DFT results

Crystal & Symmetry & System & Method & Remark & Result \\
\hline
C₁₅H₁₄BrN & Cc, no. 9 & - & r2SCAN+rVV10 & - & distance to the next valence band 0.00 eV \\
D022 VAl₃ & - & lead atom occupying an aluminum lattice site (site 1 of 2), substitution level 1/27 & r2SCAN & - & substitution energy 2.58 eV \\
P31c Si3N4(10-10) on P21/c Ca3WO6(010) & - & - & r2SCAN+rVV10 & - & work of separation 3.40 J/m²; shortest distance across 1.63 Å; interface dipole 3.38 eV \\
YNi₅ intermetallic & P6/mmm, no. 191 & - & r2SCAN & - & interband ε2 (0.5 eV) 78; interband ε2 (0.75 eV) 57; interband ε2 (1 eV) 44; interband ε2 (1.25 eV) 33; interband ε2 (1.5 eV) 28; interband ε2 (2 eV) 22 \\
Ni₃Zn intermetallic & Pm3̄m, no. 221 & - & r2SCAN & - & density of states within about 0.4 eV of the Fermi level 0.845 states/eV per atom; spin polarisation near the Fermi level -55.01 %; largest spin moment on one atom 0.502 μB \\
strontium aluminum tin hydride (SrAlSnH) & P3m1, no. 156 & - & r2SCAN & - & calculated least direct gap 1.50 eV; calculated band gap with spin-orbit coupling 0.73 eV \\
zirconium vanadium bromide (ZrVBr₆) & P3̄1m, no. 162 & - & r2SCAN+U+rVV10 & - & calculated band gap 1.73 eV \\
calcium platinum tin oxide (Ca₂PtSnO₆) & P2₁/c, no. 14 & fluorine atom occupying an oxygen lattice site, Wyck. 4e, frac. coords [0.14, 0.2, 0.45] & r2SCAN with HSE06 band edges & further charges may be stable & zero phonon line (hole capture at charge 0) 1.94 eV; relaxation energy (hole capture at charge 0) 0.88 eV; mean phonon energy (hole capture at charge 0) 56 meV; lower bound on the Huang Rhys factor (hole capture at charge 0) 15.5; classical barrier to nonradiative capture (hole capture at charge 0) 0.33 eV; emission peak if radiative (hole capture at charge 0) 1.07 eV \\
Ni(001) coating on TiO2-ended BaTiO₃(001) & - & - & r2SCAN+rVV10 & - & spacing 1.68 Å \\
C₆H₂N₂S₂ & P1̄, no. 2 & - & r2SCAN+rVV10 & - & electron density of states mass 4.6 m_e; effective density of conduction states at 300 K 2.5e+20 per cm³; distance to the next conduction band 0.30 eV; hole mass 3.5 m_e; hole density of states mass 4.4 m_e; effective density of valence states at 300 K 2.3e+20 per cm³ \\
CsNbB2O6 & Pmn21 & - & r2SCAN & - & energy of formation -2.71 eV/atom \\
ordered In₀.₂₅Ga₀.₇₅N & Cm, no. 8 & - & r2SCAN+SOC & - & undoped conductivity over relaxation time (900 K) 0.0013 ×10¹⁸ per Ω m s \\
Ag₂Au₃Sn₂ intermetallic & C2/m, no. 12 & - & r2SCAN & - & resistivity times mean free path along worst axis 15.2 ×10⁻¹⁶ Ω m² \\
Na(CH₄ON₂)Cl·H₂O & C2, no. 5 & - & r2SCAN+rVV10 & - & bulk modulus 20 GPa \\
TlTmGeCl₆ & P312, no. 149 & - & r2SCAN+rVV10 & - & mean electron mass 1.50 m_e \\
D022 TaAl₃ & I4/mmm, no. 139 & - & r2SCAN & - & plasma frequency 1.88 eV; rms Fermi velocity 3.41 ×10⁵ m/s; resistivity times mean free path 58.5 ×10⁻¹⁶ Ω m²; lowest plasma frequency 1.86 eV; highest plasma frequency 1.92 eV; resistivity times mean free path along best axis 50.8 ×10⁻¹⁶ Ω m² \\
lithium samarium antimonide (Li₃SmSb₂) & P3̄m1, no. 164 & oxygen atom occupying an antimony lattice site, defect formation energy minimized over growth conditions & r2SCAN with HSE06 band edges & - & formation energy with Fermi level in mid gap 1.83 eV \\
VNi5 & C2/m & - & r2SCAN & - & shortest distance from Ni to its first shell of neighbours 2.447 Å; longest distance from Ni to its first shell of neighbours 2.503 Å \\
B2 TiRu & Pm3̄m, no. 221 & - & LDA & - & density of states within about 0.2 eV of the Fermi level 0.271 states/eV per atom; mean Fermi velocity 7.029 10⁵ m/s \\
RbCuMoBr6 & C2 & - & r2SCAN+U+rVV10 & - & volume 32.7 Å³/atom \\
strontium ruthenium iridium oxide (SrRuIrO₆) & P312, no. 149 & 600 K & r2SCAN & - & lattice thermal conductivity (a) 3.5 W/(m K); lattice thermal conductivity (b) 3.5 W/(m K); lattice thermal conductivity (c) 1.7 W/(m K) \\
ordered NbW₀.₅Mo₀.₅Se₄ & P3m1, no. 156 & neutral selenium vacancy defect (site 7 of 8), relative to the pure elements, supercell of 36 atoms & r2SCAN+rVV10 & - & defect formation energy 2.58 eV \\
FeNiF6 & R-3 & - & SevenNet-l3i5 (machine-learned potential) & without LO-TO splitting & top optical phonon 433 cm-1 \\
Ca₆Co(CN₂)₂N₃ & P2₁2₁2, no. 18 & - & r2SCAN & - & highest phonon frequency 2094 cm-1; highest longitudinal phonon frequency at gamma 2094 cm-1; mean phonon frequency 411 cm-1; Debye temperature of the mean phonon frequency 789 K; widest phonon gap 736 cm-1; zero point energy 76.5 meV/atom \\